Calculations on the (001) surface of Cu2CdSiSe4 (I-42m) (ending in half a plane of Cu over 2 Se, from the bulk band edges) with r2SCAN yield a surface ionization energy of 4.8 eV.
With rVV10, we obtain for the (11-20) surface of SrSnTeO6 (P312) (8.0 Å film) a surface ionization energy of 6.9 eV.
Calculations on the (110) CsP₇ surface (Pbcm) (P termination above 3 P (out of 7 P), half a layer of P, 2 P, 2 P, half a layer of P, 4 P (out of 7 P) and 2 Cs, from the bulk band edges) with HSE06 yield a surface ionization energy of 6.0 eV.
Calculations on the (010) W₂Sn₃O₉ surface (P2₁/c) with r2SCAN yield a surface ionization energy of 7.2 eV.
With HSE06, we obtain for the (201̄) ordered AgAlSe₁.₅S₀.₅ surface (C2) (Ag termination above S, from the bulk band edges) a surface ionization energy of 6.3 eV.
With r2SCAN, we obtain for the (101̄4) Ba₂NF surface (R3̄m) a surface ionization energy of 2.2 eV.
Calculations on the (110) surface of Al2SiSe (I-42d) with r2SCAN yield a surface ionization energy of 5.3 eV.
Calculations on the (010) ordered Rb₀.₄Na₀.₆Br surface (C2/m) (6.7 Å film) with BEEF-vdW yield a surface ionization energy of 5.7 eV.
Calculations on the (010) ZnCu₂GeTeS₃ surface (Cm) (S termination above Cu, from the bulk band edges) with r2SCAN yield a surface ionization energy of 5.3 eV.
Calculations on the (112) CdAg₂SiTe₄ surface (I4̄2m) (Te termination above Ag₂CdSi, from the bulk band edges) with HSE06 yield a surface ionization energy of 6.1 eV.
Calculations on the (101) surface of CaMgP2O7 (P-1) (ending in 2 O over Mg, from the bulk band edges) with HSE06 yield a surface ionization energy of 8.7 eV.
Calculations on the (001) MnRbAs surface (P4/nmm) with r2SCAN+rVV10 yield a surface ionization energy of 1.4 eV.
Calculations on the (001) α-VNaO₃ surface (C2/c) (11.1 Å film) with r2SCAN+D3(BJ) yield a surface ionization energy of 7.1 eV.
With r2SCAN+rVV10, we obtain for the (0001) PbS₂ surface (P3̄m1) a surface ionization energy of 6.8 eV.
With r2SCAN+rVV10, we obtain for the (111) surface of K2PtBr4 (P4/mmm) (ending in Br over K2PtBr2, from the bulk band edges) a surface ionization energy of 5.8 eV.
With r2SCAN+rVV10, we obtain for the (001) CrSBr surface (Pmmn) a surface ionization energy of 6.4 eV.
Calculations on the (001) surface of C16H12CdCl2N4O2 (C2/c) (ending in H over H and H, from the bulk band edges) with r2SCAN+rVV10 yield a surface ionization energy of 5.7 eV.
With r2SCAN, we obtain for the (0001) surface of KLa4P3Te2 (R-3m) a surface ionization energy of 1.9 eV.
Calculations on the (10-10) surface of Er2O2Se (P-3m1) (ending in half a plane of Se over ErO, from the bulk band edges) with HSE06 (remark: 4f levels left out) yield a surface ionization energy of 6.1 eV.
With PBEsol, we obtain for the (010) AlLiSe₂ surface (Pna2₁) (4.1 Å film) a surface ionization energy of 6.0 eV.
Calculations on the (102) Bi₂HoO₄Cl surface (P4/mmm) (O termination above O and Bi, from the bulk band edges) with HSE06 (remark: 4f levels left out) yield a surface ionization energy of 6.4 eV.
Calculations on the (110) surface of VB2O4 (C2/c) (ending in O over B, from the bulk band edges) with HSE06 yield a surface ionization energy of 5.9 eV.
With PBEsol, we obtain for the (010) surface of CdHg4SSe4 (Imm2) (6.5 Å film) a surface ionization energy of 5.3 eV.
With r2SCAN, we obtain for the (110) α-UNa₂O₄ surface (Na termination above O, from the bulk band edges) a surface ionization energy of 5.0 eV.
Calculations on the (100) surface of MgC2 (P42/mnm) (7.8 Å film) with HISS yield a surface ionization energy of 7.7 eV.
Calculations on the (10-1) surface of YAgSn2Se4 (P2/m) (ending in half a plane of AgSnSe2 over YSnSe2, from the bulk band edges) with HSE06 yield a surface ionization energy of 5.0 eV.
Calculations on the (011) C₉H₉ClCuN₅ surface (P1̄) (H termination above H and CH, from the bulk band edges) with r2SCAN+rVV10 yield a surface ionization energy of 5.7 eV.
With HISS, we obtain for the (100) surface of CdHg2S3 (Imm2) (12.4 Å film) a surface ionization energy of 6.6 eV.
Calculations on the (111) surface of Lu2Ti2O7 (C2/m) (ending in O over O and Lu, from the bulk band edges) with r2SCAN yield a surface ionization energy of 6.6 eV.
With HSE06, we obtain for the (100) CsCl-type CsI surface (Pm3̄m) (half a layer of I termination above Cs, from the bulk band edges) a surface ionization energy of 7.4 eV. When CsI (Pm-3m) is measured, the surface ionisation energy is 6.4 eV (photoemission threshold).
Calculations on the (010) VCsF₄ surface (P2/c) (Cs termination above Cs and 4 F, from the bulk band edges) with r2SCAN+U yield a surface ionization energy of 3.5 eV.
With PBEsol, we obtain for the (112̄0) Zn₂HgS₂Se surface (R3m) (7.9 Å film) a surface ionization energy of 5.7 eV.